First-principles data

formula	symmetry	functional	result
HfMn4Ge6	Fmm2	r2SCAN meta-GGA	resistivity–mean free path product along the worst axis 40.4 ×10⁻¹⁶ Ω m²
NbPd6Ga	P4/mmm	r2SCAN meta-GGA	resistivity–mean free path product along the worst axis 39.9 ×10⁻¹⁶ Ω m²
BaCu2CoSe4	Ama2	r2SCAN meta-GGA	resistivity–mean free path product along the worst axis 44.6 ×10⁻¹⁶ Ω m²; spin polarization P of the electric current 55 %
Y3Cu2Zn	P4/mmm	r2SCAN meta-GGA	resistivity–mean free path product along the worst axis 16.0 ×10⁻¹⁶ Ω m²
La6Cu8P8O3	C222	r2SCAN meta-GGA	resistivity–mean free path product along the worst axis 375 ×10⁻¹⁶ Ω m²
LaCoAl4	Pmma	r2SCAN meta-GGA	resistivity–mean free path product along the worst axis 78.1 ×10⁻¹⁶ Ω m²
Sc2NbCo2	Immm	r2SCAN meta-GGA	resistivity–mean free path product along the worst axis 36.5 ×10⁻¹⁶ Ω m²
Ba2Rh12Si7	P-6	r2SCAN meta-GGA	resistivity–mean free path product along the worst axis 41.4 ×10⁻¹⁶ Ω m²
NaPdNp2S4	Cmcm	r2SCAN meta-GGA	resistivity–mean free path product along the worst axis 578 ×10⁻¹⁶ Ω m²; spin polarization P of the electric current 87 %
Sn5Po6	C2/m	r2SCAN+rVV10	resistivity–mean free path product along the worst axis 26.3 ×10⁻¹⁶ Ω m²
Sr2PtAgSn2	Pmc2_1	r2SCAN meta-GGA	resistivity–mean free path product along the worst axis 35.3 ×10⁻¹⁶ Ω m²
Ag3Zn4Al4	P-1	r2SCAN meta-GGA	resistivity–mean free path product along the worst axis 12.9 ×10⁻¹⁶ Ω m²
NaPd5As2	Immm	r2SCAN meta-GGA	resistivity–mean free path product along the worst axis 27.4 ×10⁻¹⁶ Ω m²
NiFeSe2	P-4m2	r2SCAN+rVV10	resistivity–mean free path product along the worst axis 188 ×10⁻¹⁶ Ω m²
CoAl6	Cmcm	r2SCAN meta-GGA	resistivity–mean free path product along the worst axis 14.4 ×10⁻¹⁶ Ω m²
Hf2VMn3	R-3m	r2SCAN meta-GGA	resistivity–mean free path product along the worst axis 25.4 ×10⁻¹⁶ Ω m²; spin polarization P of the electric current 33 %
Ta5AlB2	I4/mcm	r2SCAN meta-GGA	resistivity–mean free path product along the worst axis 22.9 ×10⁻¹⁶ Ω m²
Pd12Pt3Ag	P4/mmm	r2SCAN meta-GGA	resistivity–mean free path product along the worst axis 11.5 ×10⁻¹⁶ Ω m²; spin polarization P of the electric current 13 %
YCoAs2	P4/nmm	r2SCAN meta-GGA	resistivity–mean free path product along the worst axis 46.3 ×10⁻¹⁶ Ω m²
hexagonal osmium diboride	-	r2SCAN meta-GGA	resistivity–mean free path product along the worst axis 19.8 ×10⁻¹⁶ Ω m²
Sc3Zn7Ga2	R-3m	r2SCAN meta-GGA	resistivity–mean free path product along the worst axis 16.3 ×10⁻¹⁶ Ω m²
NbCuP2	Pnma	r2SCAN meta-GGA	resistivity–mean free path product along the worst axis 24.1 ×10⁻¹⁶ Ω m²
Y6SnTe3Se2	C2/m	r2SCAN+rVV10	resistivity–mean free path product along the worst axis 31.3 ×10⁻¹⁶ Ω m²
FeCr2Te4	C2/m	r2SCAN meta-GGA	resistivity–mean free path product along the worst axis 85.2 ×10⁻¹⁶ Ω m²; spin polarization P of the electric current 60 %
MgRh4In3	I4/mmm	r2SCAN meta-GGA	resistivity–mean free path product along the worst axis 24.7 ×10⁻¹⁶ Ω m²
SrCaSn3	Cmcm	r2SCAN meta-GGA	resistivity–mean free path product along the worst axis 91.7 ×10⁻¹⁶ Ω m²
ScTiBe2Si2	P-3m1	r2SCAN meta-GGA	resistivity–mean free path product along the worst axis 17.4 ×10⁻¹⁶ Ω m²
HfZrTiPd4As4	Pm	r2SCAN meta-GGA	resistivity–mean free path product along the worst axis 375 ×10⁻¹⁶ Ω m²
Mn3CrTe4	P-3m1	r2SCAN meta-GGA	resistivity–mean free path product along the worst axis 72.0 ×10⁻¹⁶ Ω m²; spin polarization P of the electric current -100 %
AgAuZn2	Cm	r2SCAN meta-GGA	resistivity–mean free path product along the worst axis 11.4 ×10⁻¹⁶ Ω m²
Sc3Ni7P4	C2/m	r2SCAN meta-GGA	resistivity–mean free path product along the worst axis 43.0 ×10⁻¹⁶ Ω m²
WRu4Al3	I4/mmm	r2SCAN meta-GGA	resistivity–mean free path product along the worst axis 22.0 ×10⁻¹⁶ Ω m²